First-principles data

We ran r²SCAN on inverse Heusler Fe$_{2}$RhGe and found that its highest magnetic moment on any atom is 3.02 μB, its volume magnetization μ$_{0M}$ is 1.25 T, its abs((N_↑ − N_↓)/(N_↑ + N_↓)) at E$_{F}$ is 22 % and its energy by which FM order is favored over the best competing order is 137 meV per magnetic atom. When FeOsO$_{4}$ (P2$_{1}$/c, no. 14) is calculated with r2SCAN+U, the highest magnetic moment on any atom is 3.93 μB, the volume magnetization μ$_{0M}$ is 0.00 T and the energy by which FM order is favored over the best competing order is -69.8 meV per magnetic atom. When FeCr$_{2}$Br$_{6}$ (Pnnm, no. 58) is calculated with r2SCAN+U+rVV10, the highest magnetic moment on any atom is 3.59 μB, the volume magnetization μ$_{0M}$ is 0.20 T and the energy by which FM order is favored over the best competing order is -17 meV per magnetic atom. When B1 PuS is calculated with PBE, the highest magnetic moment on any atom is 4.98 μB, the volume magnetization μ$_{0M}$ is 1.49 T, the abs((N_↑ − N_↓)/(N_↑ + N_↓)) at E$_{F}$ is 84 % and the energy by which FM order is favored over the best competing order is 16.9 meV per magnetic atom. When NbMoO$_{4}$ (P2$_{1}$, no. 4) is calculated with r²SCAN (remark: the magnetic order is undecided), the highest magnetic moment on any atom is 0.49 μB, the volume magnetization μ$_{0M}$ is 0.00 T, the abs((N_↑ − N_↓)/(N_↑ + N_↓)) at E$_{F}$ is 0.0 % and the energy by which FM order is favored over the best competing order is -3 meV per magnetic atom. We ran r2SCAN+U on Ni$_{7}$O$_{8}$ (Fm-3m, no. 225) and found that its highest magnetic moment on any atom is 1.66 μB, its volume magnetization μ$_{0M}$ is 0.00 T and its energy by which FM order is favored over the best competing order is -107 meV per magnetic atom. We ran r²SCAN on MgCrHf$_{2}$N$_{4}$ (I-4m2, no. 119) and found that its highest magnetic moment on any atom is 2.68 μB, its volume magnetization μ$_{0M}$ is 0.39 T, its abs((N_↑ − N_↓)/(N_↑ + N_↓)) at E$_{F}$ is 6 % and its energy by which FM order is favored over the best competing order is 63 meV per magnetic atom. When Ba$_{4}$Mn$_{3}$O$_{9}$ (Imm2, no. 44) is calculated with r²SCAN, the highest magnetic moment on any atom is 4.03 μB, the volume magnetization μ$_{0M}$ is 0.00 T and the energy by which FM order is favored over the best competing order is -108 meV per magnetic atom. We ran r²SCAN on La2Co2GaSi (P4mm) and found that its highest magnetic moment on any atom is 1.20 μB, its volume magnetization μ$_{0M}$ is 0.00 T, its abs((N_↑ − N_↓)/(N_↑ + N_↓)) at E$_{F}$ is 0.0 % and its energy by which FM order is favored over the best competing order is -61 meV per magnetic atom. We ran PBE on CeMg$_{2}$ZnIn$_{3}$ (Fmm2, no. 42) and found that its highest magnetic moment on any atom is 0.99 μB, its volume magnetization μ$_{0M}$ is 0.00 T, its abs((N_↑ − N_↓)/(N_↑ + N_↓)) at E$_{F}$ is 0.0 % and its energy by which FM order is favored over the best competing order is -3 meV per magnetic atom. When HgNb$_{2}$S$_{4}$ (R-3m, no. 166) is calculated with r2SCAN+rVV10, the highest magnetic moment on any atom is 0.30 μB, the volume magnetization μ$_{0M}$ is 0.09 T, the abs((N_↑ − N_↓)/(N_↑ + N_↓)) at E$_{F}$ is 52 % and the energy by which FM order is favored over the best competing order is 1 meV per magnetic atom. We ran r2SCAN+U on V$_{3}$O$_{3}$F$_{2}$ (C2/c, no. 15) and found that its highest magnetic moment on any atom is 1.82 μB, its volume magnetization μ$_{0M}$ is 0.26 T and its energy by which FM order is favored over the best competing order is -5.6 meV per magnetic atom.